First-principles data

At the DFT-r2SCAN level, Ni8GaAs2 (C2/m) shows an abs(CQ) for As of 37.0 MHz and a highest nuclear quadrupole resonance frequency of arsenic of 19.8 MHz.

At the r²SCAN+DMFT at 600 K with a fixed double counting, paramagnetic level, Ti4TaC4 (C2/m, monoclinic) (double counting: fixed, bands: r2scan, kelvin: 600) shows a DMFT spectral gap in the paramagnetic state of 0.0 eV, a mass renormalisation factor within DMFT of 1.10, a γ_DMFT per f.u. of 7.0 mJ/(mol K²), a maximum single-axis long-lived local moment of the paramagnetic phase from DMFT of 0.05 μB and a maximum instantaneous local moment along a single axis (DMFT) of 1.51 μB.

According to DFT (LDA), MgAl4As4Se (R3m) has a theoretical energy band gap of 1.40 eV.

At the r²SCAN+U level, SrV2(PO4)2·2H2O (C2/m, monoclinic) shows an average volume per atom of 9.9 Å^3/atom.

At the DFT-r2SCAN level, CdGeAsP (Cc, monoclinic) shows a one-dimensional rms displacement of Cd atoms at 0 K of 0.045 Å, a one-dimensional rms displacement of Ge atoms at 0 K of 0.041 Å, a one-dimensional rms displacement of As atoms at 0 K of 0.042 Å and a one-dimensional rms displacement of P atoms at 0 K of 0.049 Å.

At the r²SCAN and r²SCAN+rVV10 level, Cd4BeTe5 (I-4) shows a static εr of 10.4.

At the r²SCAN+rVV10 level, CsAmCdPo3 (Cmcm, orthorhombic) shows a Cs 5p PDOS per atom integrated over occupied states of 6.0, a band center ε_5p − EF of occupied Cs states of -8.86 eV, an Am 6d PDOS per atom integrated over occupied states of 2.0, a band center ε_6d − EF of occupied Am states of -3.31 eV, an Am 5f PDOS per atom integrated over occupied states of 6.6 and a band center ε_5f − EF of occupied Am states of -0.66 eV.

At the r²SCAN+rVV10 level, La2ZnSe4 (P2_1/m, monoclinic) shows a m*_DOS (electrons) of 0.40 m_e, an effective density of states for electrons at T = 300 K of 6.3e+18 cm^-3, a ΔE to next CB of 1.29 eV, a hole eff. mass of 0.53 m_e, a hole density-of-states effective mass of 0.93 m_e and an effective DOS Nv (T = 300 K) of 2.3e+19 cm^-3.

At the DFT-HSE06 level, BaHf2F11 (Ibam, orthorhombic) shows a theoretical Eg (one spin channel) of 9.34 eV.

At the DFT-r2SCAN level, KZnBP2O8 (C2/c, monoclinic) shows a P 3p PDOS per atom integrated over occupied states of 1.1, a P 3p-band center vs. VBM (occupied states) of -5.32 eV, an O 2p PDOS per atom integrated over occupied states of 5.1 and an O 2p-band center vs. VBM (occupied states) of -2.92 eV.

At the HSE06 with spin–orbit coupling level, TcP3 (Pnma, orthorhombic) shows an undoped electrical conductivity over relaxation time at 600 K of 0.00096 ×10¹⁸ per Ω m s and an undoped electrical conductivity over relaxation time at 900 K of 0.035 ×10¹⁸ per Ω m s.

At the r²SCAN+rVV10 with HSE06 band edges level, the TiSi2(010) (Cmcm)/K3Sb(0001) contact (remark: this method failed a lab check: a barrier's change between two metals on one substrate) shows a φBn of 0.591 eV and a φBp of 0.278 eV.